Simulation summary

| Crystal | Symmetry | Theory | Remark | Result |
|---|---|---|---|---|
| CsNd12Te14 | Pmm2 | r2SCAN+rVV10 | - | unit-cell volume 957.4 Å³; number of atoms in the cell 27 |
| Li2CeS3 | Cmmm | r2SCAN+rVV10 | - | unit-cell volume 260.0 Å³; number of atoms in the cell 12 |
| MgGeSi | R3m | DFT (PBE) | - | unit-cell volume (hexagonal axes, 9 atoms) 183.4 Å³; volume per atom 20.38 Å³ |
| Ga2SrO4 | P2_1/m | DFT (PBEsol) | - | unit-cell volume 169.1 Å³; number of atoms in the cell 14; volume per atom 12.08 Å³ |
| Li2SiO3 | Ama2 | r2SCAN+rVV10 | - | unit-cell volume (Z = 4) 281.3 Å³; volume per atom 11.72 Å³ |
| CdCa2I5Br | Cm | r2SCAN+D3(BJ) | - | unit-cell volume 685.4 Å³; number of formula units Z 2 |
| MoTa2N3 | R32 | HISS | - | unit-cell volume (hexagonal axes, 18 atoms) 185.8 Å³ |
| NbTaAlYO8 | P2 | DFT (PBE) | - | unit-cell volume (Z = 1) 141.1 Å³ |
| ScBiO3 | R3c | r2SCAN+rVV10 | - | unit-cell volume (hexagonal axes) 406.5 Å³; number of formula units Z 6 |
| Na2FeSO4F2 | C2/c | DFT (r2SCAN) | - | unit-cell volume 483.2 Å³; number of formula units Z 4; volume per atom 12.08 Å³ |
| SnZrO4 | I-4m2 | DFT (PBEsol) | - | unit-cell volume (Z = 2) 169.3 Å³ |
| Al2PAs | P-4m2 | DFT (r2SCAN) | - | unit-cell volume 173.5 Å³; number of formula units Z 2 |
| HgTlBr3 | Pm-3m | PET-MAD-S 1.6 (machine-learned potential) | - | unit-cell volume (5 atoms) 168.1 Å³ |
| Ni2PdFeMn2 | P4mm | SevenNet-0 (machine-learned potential) | doubtful: it relaxed to a cell whose proportions differ from the given one's by over 8% | unit-cell volume (6 atoms) 76.44 Å³; volume per atom 12.74 Å³ |
| TiSb2 | I4/mcm | SevenNet-l3i5 (machine-learned potential) | - | unit-cell volume (12 atoms) 262.3 Å³ |
| Ir2Rh3La2B4 | Fmmm | DFT (r2SCAN) | - | unit-cell volume 631.4 Å³; number of formula units Z 4 |